Computed values

YbMgH4 (Cmc21) | r2SCAN meta-GGA | electron density-of-states effective mass: 1.6 m_0 | effective density of states in the conduction band at 300 K: 5.3e+19 cm^-3 | energy separation to the next conduction band: 1.10 eV | effective mass of a hole (m*_h): 11 m_0 | DOS effective mass m*_DOS (holes): 12 m_0 | N_v at 300 K: 1e+21 cm^-3
YOS (Cmce, orthorhombic) | r2SCAN meta-GGA | electron density-of-states effective mass: 5.9 m_0 | effective density of states in the conduction band at 300 K: 3.6e+20 cm^-3 | energy separation to the next conduction band: 0.00 eV | effective mass of a hole (m*_h): 0.61 m_0 | DOS effective mass m*_DOS (holes): 1.1 m_0 | N_v at 300 K: 2.8e+19 cm^-3